First-principles data

Sr₂TbCu₂GaO₇ (Ima2, orthorhombic); r2SCAN (remark: 4f levels left out; 4f moments left out); ∂Eg/∂p 1.9 meV/GPa; calculated dE_g/d ln V -0.23 eV; calculated direct-gap volume deformation potential aV -0.43 eV; normalized volume derivative of the magnetic moment, (V/M)(dM/dV) 0.19; bulk modulus 125 GPa
Sr₄Cu₂O₇ (P2₁/c, monoclinic); r2SCAN; ∂Eg/∂p 0.9 meV/GPa; calculated dE_g/d ln V -0.10 eV; bulk modulus 105 GPa
Bi₂ScGaO₆ (P2₁/c, monoclinic); r2SCAN; ∂Eg/∂p 2.8 meV/GPa; calculated dE_g/d ln V -0.50 eV; calculated direct-gap volume deformation potential aV -1.77 eV; bulk modulus 176 GPa
La₂BiCuS₅ (Pnma, orthorhombic); r2SCAN; ∂Eg/∂p -21.8 meV/GPa; calculated dE_g/d ln V 1.59 eV; calculated direct-gap volume deformation potential aV 1.59 eV; bulk modulus 73.0 GPa
SiP (P-3m1, trigonal); r2SCAN+rVV10; ∂Eg/∂p -406 meV/GPa; calculated dE_g/d ln V 9.93 eV; bulk modulus 24.4 GPa
HfV4S8 (P63/mmc); r2SCAN; ∂Eg/∂p -11.6 meV/GPa; calculated dE_g/d ln V 0.79 eV; calculated direct-gap volume deformation potential aV 1.33 eV; normalized volume derivative of the magnetic moment, (V/M)(dM/dV) 5.56; bulk modulus 67.8 GPa
C14H14CuN8O12 (P-1); r2SCAN+rVV10; ∂Eg/∂p 178 meV/GPa; calculated dE_g/d ln V -3.64 eV; calculated direct-gap volume deformation potential aV -3.61 eV; bulk modulus 20.4 GPa
Sr₂Hf₇O₁₆ (R-3, rhombohedral); r2SCAN; ∂Eg/∂p 14.7 meV/GPa; calculated dE_g/d ln V -2.90 eV; bulk modulus 198 GPa
Sr₂MnTe₂F₂ (P-4m2, tetragonal); r2SCAN; ∂Eg/∂p -7.0 meV/GPa; calculated dE_g/d ln V 0.33 eV; calculated direct-gap volume deformation potential aV 0.25 eV; normalized volume derivative of the magnetic moment, (V/M)(dM/dV) 0.20; bulk modulus 47.1 GPa
Ca₃Ga₂O₆ (I4/mmm, tetragonal); r2SCAN; ∂Eg/∂p 39.7 meV/GPa; calculated dE_g/d ln V -5.56 eV; calculated direct-gap volume deformation potential aV -5.83 eV; bulk modulus 140 GPa
SrCaTi₂Ge₂O₁₀ (P2₁, monoclinic); r2SCAN; ∂Eg/∂p -13.6 meV/GPa; calculated dE_g/d ln V 1.49 eV; bulk modulus 109 GPa
CaBiO₃ (P2₁/c, monoclinic); r2SCAN; ∂Eg/∂p 1.5 meV/GPa; calculated dE_g/d ln V -0.18 eV; calculated direct-gap volume deformation potential aV -0.69 eV; bulk modulus 123 GPa